Compound & Space group & Functional & Unit cell volume [Å³] & Number of atoms in the cell \\
\hline
MgCdSeTe & I212121 & PBEsol & 485.1 & 16 \\